{"compound": "ScZrPd6", "space_group": "#123", "method": "r2SCAN", "cell volume [Å³]": 126.5, "number of atoms in the cell": 8}
{"compound": "half-Heusler ScRhTe", "method": "r2SCAN", "volume of the unit cell (12 atoms) [Å³]": 247.2, "volume per atom [Å³]": 20.60}
{"compound": "ordered ZrFe4Si1.5Ge0.5", "space_group": "#38", "method": "HISS", "remark": "doubtful", "unit cell volume (28 atoms) [Å³]": 399.2}
{"compound": "ordered Ge0.5Si0.5O2", "space_group": "#4", "method": "SevenNet-0+D3(BJ) (machine-learned potential)", "unit cell volume (12 atoms) [Å³]": 170.4}
{"compound": "L12 PuPt3", "method": "SevenNet-l3i5 (machine-learned potential)", "unit cell volume (Z = 1) [Å³]": 71.14}
{"compound": "SnO2", "space_group": "#155", "method": "rigid-ion Morse (force field)", "cell volume (hexagonal axes, Z = 9) [Å³]": 783.8}
{"compound": "LaPdIn2", "space_group": "#63", "method": "r2SCAN", "unit-cell volume (16 atoms) [Å³]": 381.3}
{"compound": "TaTiC", "space_group": "Pmmn", "method": "r2SCAN", "unit cell volume [Å³]": 80.50, "number of formula units Z": 2}
{"compound": "AgO", "space_group": "P21/c", "method": "HSE06", "unit cell volume (Z = 4) [Å³]": 111.9}
{"compound": "ordered Mg0.5Zn0.5Sn2O3", "space_group": "#8", "method": "HSE06+D3", "volume of the unit cell (24 atoms) [Å³]": 417.4}
{"compound": "RuRh", "space_group": "R-3m", "method": "r2SCAN", "conventional cell volume (hexagonal axes) [Å³]": 81.63, "number of formula units Z": 3}
{"compound": "ZnGa2O4", "space_group": "#74", "method": "HSE06", "unit cell volume (28 atoms) [Å³]": 287.8, "volume per atom [Å³]": 10.28}
{"compound": "CaMgO6", "space_group": "#5", "method": "MACE-MPA-0+D3(BJ) (machine-learned potential)", "conventional cell volume [Å³]": 176.2, "number of atoms in the cell": 16}
{"compound": "CoPt2Ni", "space_group": "#10", "method": "SevenNet-l3i5 (machine-learned potential)", "conventional cell volume (4 atoms) [Å³]": 54.25}
{"compound": "Ti2AlSi2", "space_group": "#59", "method": "r2SCAN", "conventional cell volume (Z = 2) [Å³]": 148.7}
{"compound": "Ga3AlAs3Sb", "space_group": "#25", "method": "PET-OMAD-S (machine-learned potential)", "unit cell volume [Å³]": 193.6, "number of formula units Z": 1}
{"compound": "ZnSnSb2", "space_group": "I-42d", "method": "HSE06", "unit-cell volume (Z = 4) [Å³]": 504.6}
{"compound": "Zn4Te3S", "space_group": "P-43m", "method": "PBEsol", "volume of the unit cell (8 atoms) [Å³]": 204.7, "volume per atom [Å³]": 25.59}
{"compound": "Ba3Bi2", "space_group": "#164", "method": "SevenNet-0 (machine-learned potential)", "cell volume V (5 atoms) [Å³]": 241.0, "volume per atom [Å³]": 48.20}
{"compound": "Sc4NbV3Si4", "space_group": "#121", "method": "MACE-MPA-0 (machine-learned potential)", "volume of the unit cell [Å³]": 412.0, "number of formula units Z": 2}
{"compound": "ScNb3Zr2", "space_group": "#189", "method": "PBEsol", "unit-cell volume [Å³]": 119.2, "number of atoms in the cell": 6, "volume per atom [Å³]": 19.86}
{"compound": "ordered V3Sn0.25Ge0.25Si0.5", "space_group": "#202", "method": "PET-OMat-S (machine-learned potential)", "unit cell volume (64 atoms) [Å³]": 878.7, "volume per atom [Å³]": 13.73}
{"compound": "KAgO", "space_group": "#216", "method": "r2SCAN", "volume of the unit cell [Å³]": 218.0, "number of atoms in the cell": 12}
{"compound": "AsTe4I", "space_group": "#156", "method": "r2SCAN+rVV10", "volume of the conventional unit cell [Å³]": 197.6, "number of atoms in the cell": 6}